{"compound": "thallium mercury indium bromide (TlHg₂InBr₈)", "space_group": "P-1, #2", "method": "r2SCAN+rVV10", "electric field gradient (EFG) Vzz at thallium nuclei [×10²¹ V/m²]": -10.3, "electric field gradient asymmetry η at the thallium nucleus": 0.49, "electric field gradient (EFG) Vzz at indium nuclei [×10²¹ V/m²]": -10.4, "electric field gradient asymmetry η at the indium nucleus": 0.06, "In NQCC (absolute value) [MHz]": 195, "position of the highest-frequency peak in the indium NQR spectrum [MHz]": 32.5}